Crystal	Space group	System	Method	Remark	Midgap formation energy [eV]
Y4BaSi5O17	P21/m, no. 11	K_Ba, defect formation energy minimized over growth conditions	r2SCAN with HSE06 band edges	further charges may be stable	-0.64